Simulation summary

| Crystal | Space group | Case | Functional | Result |
|---|---|---|---|---|
| tetragonal Eu₄NaS₅ | I4/m, No. 87 | - | r2SCAN+rVV10 | net magnetization 1.28 T; spin polarisation P(E_F) 100 % |
| CaAg2In | Fm-3m | at 4.5 GPa | r2SCAN-L | density of states N(E) averaged over approximately E_F ± 0.2 eV 0.428 states/eV per atom; average Fermi velocity 7.981 10⁵ m/s |
| orthorhombic LaBS₃ | Pna2₁, No. 33 | electrons in the conduction band | r2SCAN+SOC | maximum S²σ/τ at 300 K 17 ×10¹⁰ W/(m K² s); maximum S²σ/τ at 600 K 21 ×10¹⁰ W/(m K² s); maximum S²σ/τ at 900 K 21 ×10¹⁰ W/(m K² s) |
| VCo3 | P63/mmc | - | r2SCAN+D3 | net spin moment 0.47 μB per atom |